DFT results

Task: estimate the r2SCAN+U result for U₂(C₂O₄)F₆·2H₂O in C2/c.
Answer: electron density of states mass 30 m_e, effective density of conduction states at 300 K 4e+21 per cm³, distance to the next conduction band of its spin 0.00 eV, hole density of states mass 32 m_e, effective density of valence states at 300 K 4.6e+21 per cm³ and distance to the next valence band of its spin 0.00 eV

Q: What does r2SCAN+U+rVV10 give for manganese molybdenum oxide (MnMoO₄) in I4̄?
A: The electron density of states mass is 4.2 m_e, the effective density of conduction states at 300 K is 2.2e+20 per cm³, the distance to the next conduction band of its spin is 0.00 eV, the hole mass is 4.1 m_e, the hole density of states mass is 4.8 m_e and the effective density of valence states at 300 K is 2.7e+20 per cm³.

Q: What does r2SCAN+rVV10 give for Rb₅AtCl₄ in C2/m?
A: The electron density of states mass is 0.39 m_e, the effective density of conduction states at 300 K is 6.1e+18 per cm³, the distance to the next conduction band is 1.56 eV, the hole mass is 1.8 m_e, the hole density of states mass is 5.2 m_e and the effective density of valence states at 300 K is 2.9e+20 per cm³.

Task: estimate the DFT (r2SCAN) result for strontium silver scandium selenide (SrAgScSe₃) in C2/m.
Answer: electron density of states mass 0.63 m_e, effective density of conduction states at 300 K 1.2e+19 per cm³, distance to the next conduction band 0.43 eV, hole mass 0.50 m_e, hole density of states mass 0.79 m_e and effective density of valence states at 300 K 1.7e+19 per cm³

Q: What does r2SCAN+U give for CrPO₄ in Pnma?
A: The electron density of states mass is 6.8 m_e, the effective density of conduction states at 300 K is 4.5e+20 per cm³, the distance to the next conduction band of its spin is 0.00 eV, the distance to the conduction bottom of the other spin is 1.23 eV, the hole mass is 3.4 m_e and the hole density of states mass is 4.7 m_e.

Task: estimate the DFT (r2SCAN) result for Li₂(OH)I in Pnma.
Answer: electron density of states mass 0.42 m_e, effective density of conduction states at 300 K 6.8e+18 per cm³, distance to the next conduction band 0.58 eV, hole mass 3.0 m_e, hole density of states mass 8.8 m_e and effective density of valence states at 300 K 6.5e+20 per cm³

Q: What does DFT (r2SCAN) give for AlAsO₄ in Cmcm?
A: The electron density of states mass is 0.42 m_e, the effective density of conduction states at 300 K is 6.9e+18 per cm³, the distance to the next conduction band is 1.76 eV, the hole mass is 2.5 m_e, the hole density of states mass is 6.7 m_e and the effective density of valence states at 300 K is 4.3e+20 per cm³.

Q: What does DFT (r2SCAN) give for HoAl3(BO3)4 in R32?
A: The electron density of states mass is 5.2 m_e, the effective density of conduction states at 300 K is 3e+20 per cm³ and the distance to the next conduction band is 0.48 eV.

Task: estimate the DFT (r2SCAN) result for CaNpZr2O8 in Cmmm.
Answer: electron density of states mass 12 m_e, effective density of conduction states at 300 K 1.1e+21 per cm³, distance to the next conduction band of its spin 0.00 eV, hole density of states mass 28 m_e, effective density of valence states at 300 K 3.7e+21 per cm³ and distance to the next valence band of its spin 0.29 eV

Task: estimate the DFT (r2SCAN) result for MgHF in Pmn2₁.
Answer: electron density of states mass 1.4 m_e, effective density of conduction states at 300 K 4e+19 per cm³, distance to the next conduction band 0.00 eV, hole mass 1.4 m_e, hole density of states mass 2.9 m_e and effective density of valence states at 300 K 1.2e+20 per cm³

Q: What does r2SCAN+U give for RaSrCo2O6 in Amm2?
A: The electron density of states mass is 19 m_e, the effective density of conduction states at 300 K is 2.1e+21 per cm³, the distance to the next conduction band of its spin is 0.00 eV, the hole mass is 2.0 m_e, the hole density of states mass is 2.6 m_e and the effective density of valence states at 300 K is 1e+20 per cm³.

Task: estimate the r2SCAN+rVV10 result for C₁₂H₂₈Cs₂MgN₁₂O₂₂ in P1̄.
Answer: electron density of states mass 4.5 m_e, effective density of conduction states at 300 K 2.4e+20 per cm³, distance to the next conduction band 0.12 eV, hole mass 21 m_e, hole density of states mass 9.7 m_e and effective density of valence states at 300 K 7.5e+20 per cm³